Simulation summary

V3MoO6 [R3, #146] by spin-polarised G0W0@HSE06 (with PBEsol+U's spin-orbit coupling added) => splitting between majority- and minority-spin CBMs (HSE06-based G0W0, SOC included) 0.00 eV, E_g (HSE06+G0W0+SOC) 2.04 eV, HSE06+G0W0+SOC energy of the lowest empty d level relative to the conduction band minimum 0.00 eV
VS [P63/mmc, #194] by spin-polarised G0W0@HSE06 (with PBEsol+U's spin-orbit coupling added) => splitting between majority- and minority-spin CBMs (HSE06-based G0W0, SOC included) 0.00 eV, E_g (HSE06+G0W0+SOC) 2.56 eV, HSE06+G0W0+SOC energy of the lowest empty d level relative to the conduction band minimum 0.00 eV